Calculated properties

BaLaGa3O7 (space group Cmm2); HSE06; theoretical minimum direct energy gap: 5.12 eV; theoretical band-gap energy (incl. SOC): 5.11 eV
Ca(HSeO3)2·H2O (space group P-1); r2SCAN; 11 component of the elastic stiffness tensor in Voigt notation: 61.9 GPa; 12 component of the elastic stiffness tensor in Voigt notation: 12.7 GPa; 13 component of the elastic stiffness tensor in Voigt notation: 10.2 GPa; 22 component of the elastic stiffness tensor in Voigt notation: 82.3 GPa; 23 component of the elastic stiffness tensor in Voigt notation: 19.3 GPa; 33 component of the elastic stiffness tensor in Voigt notation: 71.3 GPa
AcZnGeI (space group R-3m); r2SCAN+rVV10; n-type DOS effective mass: 0.45 mₑ; effective conduction band density of states (300 K): 7.5e+18 cm^-3; energy separation to the next conduction band: 0.49 eV; effective mass of a hole (m*h): 1.9 mₑ; mdh*: 3.1 mₑ; effective DOS Nv (T = 300 K): 1.4e+20 cm^-3
Ni2Te3O8(110) surface (space group C2/c), O-terminated, with Ni beneath; r2SCAN+U; E_surf: 0.44 J m⁻²
TaWS2Se2 (space group P3m1), +3% biaxial strain in the (0001) plane, other dimensions held; HSEsol; theoretical energy gap: 0.00 eV
ThFe2GaC (space group Cmcm), double counting: fixed, bands: r2scan, kelvin: 600; r2SCAN+DMFT at 600 K with a fixed double counting, paramagnetic; gap in the paramagnetic DMFT spectral function: 0.0 eV; largest screened local moment along one axis from paramagnetic DMFT: 0.99 μB; largest single-axis instantaneous local moment from dynamical mean-field theory: 2.02 μB
MoZn7(100) surface (space group Fm-3m), terminated by half a layer of Zn, with MoZn3 beneath; r2SCAN; WF: 4.33 eV
Cu3In(BO3)2 (space group R-3); r2SCAN; theoretical energy gap: 1.00 eV